Calculated properties

formula, space group, method, result
GaZnV2N, "P3m1, no. 156", r²SCAN, volume of the unit cell 61.65 Å³; number of formula units Z 1; volume per atom 12.33 Å³
Ti3Al2K2O10, "C2/m, no. 12", r²SCAN+rVV10, volume of the unit cell (Z = 2) 393.4 Å³
magnesium sulphate, "Pmn21, no. 31", HSE06, volume of the unit cell 130.0 Å³; number of formula units Z 2
WCr3Sb8, "P422, no. 89", HSE06, volume of the unit cell (12 atoms) 263.1 Å³
Ca3PdAs2, Pnma, r²SCAN, volume of the unit cell 578.4 Å³; number of atoms in the cell 24
PtCa2, "Fm-3m, no. 225", PBEsol, volume of the unit cell (Z = 4) 325.4 Å³; volume per atom 27.12 Å³
V3Al3N8, "P-6, no. 174", PBEsol, volume of the unit cell (14 atoms) 173.7 Å³; volume per atom 12.41 Å³
Sr2ZrPt3Sb4, P-4m2, HISS, volume of the unit cell (10 atoms) 239.9 Å³; volume per atom 23.99 Å³
Mo3Ge2Si4, "C2/m, no. 12", PBE, volume of the unit cell (Z = 2) 254.8 Å³
tellurium, "Pm-3m, no. 221", LDA, volume of the unit cell (1 atom) 30.96 Å³
PtCuMo4Nb2, "Pmmm, no. 47", PBEsol, volume of the unit cell (Z = 1) 122.8 Å³
vacancy-ordered double perovskite cesium hexachlorotellurate, -, LDA, volume of the unit cell 1032 Å³; number of formula units Z 4; volume per atom 28.67 Å³
Cd5Hg7S10Se2, Pm, PET-OMAD-S (machine-learned potential), volume of the unit cell 614.6 Å³; number of formula units Z 1
Ni2FeMo, "I4/mmm, no. 139", r²SCAN, volume of the unit cell (Z = 2) 95.76 Å³; volume per atom 11.97 Å³
AlNiPtLa, "R3m, no. 160", PET-OMat-S (machine-learned potential), "volume of the unit cell (hexagonal axes, 12 atoms) 240.7 Å³; volume per atom 20.06 Å³"
NbMoS3Se, P3m1, optB88-vdW, volume of the unit cell 236.1 Å³; number of atoms in the cell 12
CuAl2, "I4/mmm, no. 139", PBE, volume of the unit cell (6 atoms) 88.17 Å³
MoSr3ON3F, "R3m, no. 160", r²SCAN, volume of the unit cell (hexagonal axes) 435.5 Å³; number of formula units Z 3
niobium monosulfide, "P-6m2, no. 187", r²SCAN, volume of the unit cell (Z = 1) 31.26 Å³; volume per atom 15.63 Å³
SiSeS, I212121, PBEsol+D3(BJ), volume of the unit cell (Z = 4) 263.5 Å³
ZnFeSr2O6, "Fm-3m, no. 225", TM, volume of the unit cell 467.7 Å³; number of atoms in the cell 40; volume per atom 11.69 Å³
Sc8SiC5, "I-4, no. 82", HSE06, volume of the unit cell (28 atoms) 421.3 Å³
MoNbTa2Se8, "Pmm2, no. 25", rev-vdW-DF2, volume of the unit cell (Z = 1) 260.6 Å³
Sn2Ge2STe3, "P-1, no. 2", PBEsol, volume of the unit cell 211.7 Å³; number of formula units Z 1
In3AlP2As2, R3m, PET-MAD-S 1.6 (machine-learned potential), "volume of the unit cell (hexagonal axes, 24 atoms) 615.6 Å³"
PbSnSi3Ge5, "Cm, no. 8", PBEsol, volume of the unit cell (20 atoms) 485.1 Å³
MoTaNb2Se8, "Pmm2, no. 25", rev-vdW-DF2, volume of the unit cell 260.0 Å³; number of atoms in the cell 12
Li2KCsO2, "Cm, no. 8", MACE-MPA-0 (machine-learned potential), volume of the unit cell 228.0 Å³; number of formula units Z 2
nickel orthoborate, "Pnnm, no. 58", HSEsol, volume of the unit cell (Z = 2) 193.8 Å³
GaZn3Y3La, "R3m, no. 160", PBEsol, "volume of the unit cell (hexagonal axes, Z = 3) 545.5 Å³"
SrMnC2O6, "R-3c, no. 167", r²SCAN+U, "volume of the unit cell (hexagonal axes, Z = 6) 730.2 Å³"
NaAg2TaTe4, P-42m, r²SCAN+rVV10, volume of the unit cell 300.7 Å³; number of atoms in the cell 8